{"compound": "triclinic manganese chromium tungsten oxide (MnCrWO6)", "space_group": "P-1, #2", "method": "r²SCAN+U", "mean Bader basin volume (Mn) [Å³]": 8.3, "mean Bader basin volume (Cr) [Å³]": 7.5, "mean Bader basin volume (W) [Å³]": 8.4, "mean Bader basin volume (O) [Å³]": 11.8}
{"compound": "Ga0.25Al0.75N/AlN, coherently strained to (0001)-oriented GaN", "method": "HSE06 + spin-orbit coupling", "electron barrier from the first layer into the second [eV]": 0.448, "calculated first layer's gap [eV]": 4.544, "calculated second layer's gap [eV]": 5.080}
{"compound": "tetragonal intermetallic Fe3Rh4", "space_group": "I4/mmm, #139", "method": "DFT-r2SCAN", "mean Bader basin volume (Fe) [Å³]": 10.5, "mean Bader basin volume (Rh) [Å³]": 15.7}
{"compound": "CdAsP", "space_group": "I212121", "method": "DFT-r2SCAN", "bulk modulus [GPa]": 48}
{"compound": "YAP (YAlO3)", "system": "V(Y) center", "method": "DFT-HSE06", "transition level above valence band (-2/-3) [eV]": 1.50, "transition level below conduction band (-2/-3) [eV]": 5.93}
{"compound": "NaSb5O8", "space_group": "P-1", "method": "DFT-r2SCAN", "elastic constant (C44) [GPa]": 25.4, "elastic constant (C55) [GPa]": 14.4, "elastic constant (C66) [GPa]": 17.3, "elastic constant (C14) [GPa]": 2.0, "elastic constant (C15) [GPa]": 4.6, "elastic constant (C16) [GPa]": 15.3}
{"compound": "hexagonal Mg6B2N", "space_group": "P-6m2, #187", "method": "DFT-PBEsol", "energy above competing phases [meV/atom]": 90, "states at Fermi level [per eV per atom]": 0.22}
{"compound": "Fr2WOCl5", "space_group": "I4mm", "system": "+3% biaxial strain in the (001) plane", "method": "DFT-r2SCAN", "lowest optical phonon at the zone centre (negative if imaginary) [cm⁻¹]": 19.62}
{"compound": "rhombohedral CaRh2TeO6", "space_group": "R3, #146", "method": "DFT-r2SCAN", "energy above hull [meV/atom]": 103, "cohesive energy [eV/atom]": 4.64, "density [g/cm³]": 6.57, "formation energy with spin-orbit coupling [eV/atom]": -1.407}
{"compound": "cubic cobalt gallium germanide (Co2GaGe)", "space_group": "Fm-3m, #225", "method": "DFT-r2SCAN", "calculated band gap [eV]": 0.0}
{"compound": "monoclinic calcium yttrium scandium sulfide (CaYSc2S4)", "space_group": "P2/m, #10", "method": "DFT-r2SCAN", "mean Bader charge (Ca) [e]": 1.41, "mean Bader charge (Y) [e]": 1.76, "mean Bader charge (Sc) [e]": 1.65, "mean Bader charge (S) [e]": -1.62}
{"compound": "orthorhombic intermetallic LaCuInGa2", "space_group": "Imm2, #44", "method": "DFT-r2SCAN", "bulk modulus [GPa]": 80}